We ran r²SCAN on tetragonal La<sub>2</sub>AgZn<sub>7</sub> (space group P-4m2) and found that its CIELAB lightness L* is 82, its color coordinate a* is 2, its b* value is 0.00 and its CIELAB chroma is 2.
When monoclinic KSr<sub>2</sub>MnBr<sub>8</sub> (space group P2/m) is calculated with r²SCAN+U+rVV10, the E_above_hull is 120 meV atom⁻¹ and the mass per unit volume is 3.65 g/cm3.
We ran r²SCAN+rVV10 on RbTlBr4 (space group Pnna) and found that its enthalpy of formation is -1.08 eV/atom.
We ran r²SCAN+rVV10 on the (110) facet of tetragonal GeSi<sub>3</sub>C<sub>4</sub> (space group I-42m) and found that its surface formation energy is 3.32 J/m2.
When Tb6Ni2Sn (space group Immm) is calculated with r²SCAN, the shear modulus is 23.0 GPa, the elastic modulus is 61.0 GPa, the Poisson's ratio (μ) is 0.33, the mass per unit volume is 8.58 g/cm3, the bulk modulus of elasticity is 58.3 GPa and the A<sub>U</sub> is 0.05.
When ZnMnAsO6 (space group P-31c) (at 600 K) is calculated with r²SCAN+U, the cubic anharmonic force as a percentage of the harmonic force at classical thermal displacements is 23, the four-phonon share of heat-carrying phonon scattering in per cent is 13 and the wave-like tunneling share of κ<sub>L</sub> in percent is 19.
When monoclinic AgAsSe<sub>3</sub>F<sub>6</sub> (space group C2/m) is calculated with r²SCAN+rVV10, the shortest As–F bond length is 1.73 Å, the nearest-neighbour spacing d(Se–Se) is 2.34 Å and the shortest Ag–Se bond length is 2.63 Å.
We ran AMSET without the carriers' screening of phonons (r²SCAN's bands fitted to HSE06's, with spin-orbit coupling) on rhombohedral Cu<sub>3</sub>AuO<sub>2</sub> (space group R-3m) (temperature: 600, bands: hse06, carriers: holes, doping: 19) and found that its AMSET-predicted Seebeck coefficient α at n<sub>h</sub> = 10¹⁹ cm⁻³ and T = 600 K is 402 μV K⁻¹, its AMSET-calculated p-type power factor maximized over carrier concentration at 600 K is 10.5 μW/(cm K²), its p-type PF_max (AMSET, best axis, 600 K) is 11.6 μW/(cm K²), its thermoelectric power factor (PF) anisotropy ratio, best/worst axis, with hole doping optimized for the best axis (AMSET, T = 600 K) is 1.1 and its peak p-type ZT at 600 K with an assumed lattice thermal conductivity is 0.38.
When the (100) facet of orthorhombic SrCaSn (space group Pnma) is calculated with r²SCAN, the surface formation energy is 0.64 J/m2.
When LiMn3Se2S4 (space group P-3m1) is calculated with r²SCAN+rVV10, the ε<sub>2</sub> at 0.5 eV excluding the intraband (Drude) term is 30, the ε<sub>2</sub> at 0.75 eV excluding the intraband (Drude) term is 17, the ε<sub>2</sub> at 1 eV excluding the intraband (Drude) term is 13, the ε<sub>2</sub> at 1.25 eV excluding the intraband (Drude) term is 8.3, the ε<sub>2</sub> at 1.5 eV excluding the intraband (Drude) term is 11 and the ε<sub>2</sub> at 2 eV excluding the intraband (Drude) term is 12.
We ran r²SCAN+rVV10 on rhombohedral Bi<sub>2</sub>SbAs (space group R3m) and found that its ρλ along the worst axis is 81.3 ×10⁻¹⁶ Ω m².
We ran r²SCAN on tetragonal Mg<sub>5</sub>SeTe<sub>4</sub> (space group I-4m2) and found that its average electron effective mass is 0.24 m₀.
We ran r²SCAN+U on Mg7RhMo16O32 (space group I-42m) and found that its mass per unit volume is 5.65 g/cm3.
When Sc on InGaP2(110) is calculated with r²SCAN, the interfacial energy is -4.65 J/m2.
We ran PET-MAD-S 1.6 (machine-learned potential) on sigma-phase Ta<sub>2</sub>Al (+1% [100] uniaxial strain) and found that its volume per atom is 17.0 Å^3/atom.
We ran r²SCAN+rVV10 on triclinic C<sub>2</sub>H<sub>8</sub>N<sub>4</sub>O<sub>6</sub>Zn (space group P-1) and found that its shear modulus is 9.5 GPa, its elastic modulus is 25.4 GPa, its Poisson's ratio (μ) is 0.34, its mass per unit volume is 2.16 g/cm3, its bulk modulus of elasticity is 18.2 GPa and its A<sub>U</sub> is 5.1.